As1 Bi1 Pb1 [P3m1]; r2SCAN+rVV10; volume of the unit cell: 270.7 Å³; number of atoms in the cell: 9
ScHf2Pd4Ge4 [Immm]; r2SCAN meta-GGA; cell volume V: 372.9 Å³; number of formula units Z: 2
In1 K1 Te1 [Cmcm]; PET-OMat-S (machine-learned potential); conventional cell volume (Z = 4): 460.3 Å³; volume per atom: 38.36 Å³
Cu3 Ni1 [Pm-3m]; r2SCAN meta-GGA; unit cell volume: 44.51 Å³; number of atoms in the cell: 4